Q: What does DFT-LDA give for zinc-blende cuprous chloride (space group F-43m, #216)?
A: The optical dielectric constant is 5.63.
Experiment gives CuCl (F-43m) an electronic permittivity of 3.7.

Task: estimate the r2SCAN meta-GGA result for Cs(NH3)NH2 (space group Pnma).
Answer: optical dielectric constant 2.67, refractive index 1.63, birefringence magnitude 0.111, below-bandgap Fresnel reflectance 0.058, electronic polarisability 8.28 Å³ per formula unit and ω_LO,max 3490 cm^-1

Q: What does HSE06 hybrid DFT give for beta-Y2Si2O7 (space group C2/m)?
A: The optical dielectric constant is 2.95, the refractive index is 1.72, the birefringence magnitude is 0.057, the below-bandgap Fresnel reflectance is 0.070 and the electronic polarisability is 13.5 Å³ per formula unit.
In the lab, Y2Si2O7 (phase not stated) shows a refractive index of 1.731 (at 589 nm, least principal value).

Task: estimate the r2SCAN meta-GGA result for Zr3Sr2O8 (space group C2/m, #12).
Answer: optical dielectric constant 3.65, ionic contribution to the dielectric constant 12.3, refractive index 1.91, birefringence magnitude 0.194, below-bandgap Fresnel reflectance 0.098 and electronic polarisability 22.4 Å³ per formula unit

Q: What does r2SCAN and r2SCAN+rVV10 give for BaZnS2 (space group Pnma)?
A: The optical dielectric constant is 5.29, the refractive index is 2.30, the birefringence magnitude is 0.058, the below-bandgap Fresnel reflectance is 0.155, the electronic polarisability is 13.7 Å³ per formula unit and the ω_LO,max is 388 cm^-1.

Q: What does HSE06 hybrid DFT give for Al2BaTe4 (space group P4/nbm, #125)?
A: The optical dielectric constant is 6.10, the refractive index is 2.47, the birefringence magnitude is 0.217, the below-bandgap Fresnel reflectance is 0.179 and the electronic polarisability is 36.9 Å³ per formula unit.

Q: What does r2SCAN and HSE06 give for Cu4O9P2 (space group P-1, #2)?
A: The optical dielectric constant is 3.37, the refractive index is 1.84, the birefringence magnitude is 0.116, the below-bandgap Fresnel reflectance is 0.087, the electronic polarisability is 17.9 Å³ per formula unit and the ω_LO,max is 1178 cm^-1.

Task: estimate the r2SCAN and r2SCAN+rVV10 result for Rb4OBr2 (space group I4/mmm, #139).
Answer: optical dielectric constant 2.60, ionic contribution to the dielectric constant 6.29, refractive index 1.61, birefringence magnitude 0.032, below-bandgap Fresnel reflectance 0.055 and electronic polarisability 20.5 Å³ per formula unit

Q: What does r2SCAN meta-GGA give for OsSr2H6 (space group Fm-3m, #225)?
A: The optical dielectric constant is 3.98, the ionic contribution to the dielectric constant is 5.60, the refractive index is 2.00, the birefringence magnitude is 0.000, the below-bandgap Fresnel reflectance is 0.110 and the electronic polarisability is 13.1 Å³ per formula unit.

Q: What does HSE06 hybrid DFT give for caesium iodate (space group Pmn21, #31)?
A: The optical dielectric constant is 3.07, the refractive index is 1.75, the birefringence magnitude is 0.074, the below-bandgap Fresnel reflectance is 0.075 and the electronic polarisability is 10.0 Å³ per formula unit.

Task: estimate the r2SCANh result for silver(I) nitrate (space group R3m, #160).
Answer: optical dielectric constant 3.09, frequency of the lowest Γ-point optical mode -125 cm^-1 and highest zone-centre vibrational frequency including the LO shift 1477 cm^-1

Task: estimate the r2SCAN meta-GGA result for CsHf2As3O12 (space group R-3c, #167).
Answer: optical dielectric constant 3.05, ionic contribution to the dielectric constant 6.53, refractive index 1.75, birefringence magnitude 0.047, below-bandgap Fresnel reflectance 0.074 and electronic polarisability 28.3 Å³ per formula unit

Task: estimate the r2SCAN meta-GGA result for LiCaN (space group Pnma).
Answer: optical dielectric constant 5.28, ionic contribution to the dielectric constant 6.83, refractive index 2.30, birefringence magnitude 0.073, below-bandgap Fresnel reflectance 0.155 and electronic polarisability 5.95 Å³ per formula unit

Q: What does HSE06 hybrid DFT give for Sc3PdAg3O8 (space group C2/m, #12)?
A: The optical dielectric constant is 4.80, the refractive index is 2.19, the birefringence magnitude is 0.178, the below-bandgap Fresnel reflectance is 0.139 and the electronic polarisability is 28.5 Å³ per formula unit.

Q: What does r2SCAN and r2SCAN+rVV10 give for stannous thiocyanate (space group P-1, #2)?
A: The optical dielectric constant is 4.59, the ionic contribution to the dielectric constant is 10.2, the refractive index is 2.14, the birefringence magnitude is 0.594, the below-bandgap Fresnel reflectance is 0.132 and the electronic polarisability is 17.7 Å³ per formula unit.

Task: estimate the r2SCAN meta-GGA result for Mg2GaSbO6 (space group R3).
Answer: optical dielectric constant 3.67, ionic contribution to the dielectric constant 7.71, refractive index 1.92, birefringence magnitude 0.004, below-bandgap Fresnel reflectance 0.099 and electronic polarisability 11.7 Å³ per formula unit

Task: estimate the HSE06 hybrid DFT result for Bi2Ca2Ba (space group P-3m1, #164).
Answer: optical dielectric constant 7.81, refractive index 2.79, birefringence magnitude 0.078, below-bandgap Fresnel reflectance 0.224 and electronic polarisability 33.2 Å³ per formula unit

Q: What does r2SCAN0 give for BeZn3Te4 (space group P-43m, #215)?
A: The optical dielectric constant is 6.82, the frequency of the lowest Γ-point optical mode is 62 cm^-1 and the highest zone-centre vibrational frequency including the LO shift is 435 cm^-1.

Task: estimate the r2SCAN meta-GGA result for SnO5S (space group C2/c, #15).
Answer: optical dielectric constant 2.90, ionic contribution to the dielectric constant 4.96, refractive index 1.70, birefringence magnitude 0.071, below-bandgap Fresnel reflectance 0.068 and electronic polarisability 8.55 Å³ per formula unit

Task: estimate the r2SCAN meta-GGA result for 3R beta-CuSCN (space group R3m).
Answer: optical dielectric constant 4.60, ionic contribution to the dielectric constant 0.75, refractive index 2.14, birefringence magnitude 0.556, below-bandgap Fresnel reflectance 0.132 and electronic polarisability 8.83 Å³ per formula unit

Task: estimate the HSE06 hybrid DFT result for C2H10CeCl3O3 (space group P-1).
Answer: optical dielectric constant 2.65, refractive index 1.63, birefringence magnitude 0.095, below-bandgap Fresnel reflectance 0.057 and electronic polarisability 19.1 Å³ per formula unit

Q: What does HSE06 hybrid DFT give for Sm2CoS2O14Te2 (space group P-1, #2)?
A: The optical dielectric constant is 3.17, the refractive index is 1.78, the birefringence magnitude is 0.105, the below-bandgap Fresnel reflectance is 0.079 and the electronic polarisability is 29.7 Å³ per formula unit.

Task: estimate the HSE06 hybrid DFT result for LaAgO3 (space group Pbcm).
Answer: optical dielectric constant 5.34, refractive index 2.31, birefringence magnitude 0.563, below-bandgap Fresnel reflectance 0.157 and electronic polarisability 10.6 Å³ per formula unit

Q: What does PBE0 give for barium disilicate (space group Pnma, #62)?
A: The optical dielectric constant is 2.54.